Formula	Space group	Case	Theory	me* [mₑ]
Ga2Nd4O9	P21/c, no. 14	-	r2SCAN	0.50
Cd6Te7Zn	R3m, no. 160	-	AM05	0.06
Mg3MoN4	C2/m, no. 12	-	r2SCAN	1.80
CaMoN2O	P1, no. 1	-	r2SCAN	1.10
ordered PbS0.75Se0.25	Amm2, no. 38	-	LDA	0.22
GdO9Sb3	P21/m, no. 11	-	r2SCAN	0.42
Br6InLiNa2	R3, no. 146	-	LDA	0.55
HgZnO2	R-3m	-	PBEsol	0.33
AlAs4GaInSc	Pm, no. 6	at a pressure of 0.5 GPa	PBEsol	0.09
Li2SrSe2	P-3m1	-	r2SCAN	0.63
GeMg8O16Si3	Pm, no. 6	-	PBEsol	0.43
GdLi4O6Tc	C2, no. 5	-	r2SCAN	40.00